Calculated properties

We ran r²SCAN on Nb4InC2Bi (P-6m2, #187) and found that its hyperbolic spectral bandwidth Δ(ħω) is 0.00 eV and its ⟨ε2^inter⟩ (800–2500 nm) is 40.

We ran r²SCAN on LiNpRh2 (P4/mmm, #123) and found that its magnetic moment per atom is 0.00 μB per atom.

We ran r²SCAN on RhCu2Al4 (Cmmm, #65) and found that its D(E) averaged from about 0.2 eV below to about 0.2 eV above EF is 0.234 states/eV per atom, its isotropic shear modulus μ (Hill approximation) is 90.46 GPa, its Hill-averaged Young's modulus is 223.7 GPa, its Voigt-Reuss-Hill Poisson ratio ν_VRH is 0.236, its longitudinal acoustic velocity (polycrystalline average) is 6.827 km/s and its shear sound speed (polycrystalline) is 4.010 km/s.

We ran r²SCAN on the Mössbauer signal from 193Ir nuclei in MgIrAs (P-62m, #189) and found that its isomer shift at Ir nuclei with respect to a metallic Ir absorber is -0.79 mm/s.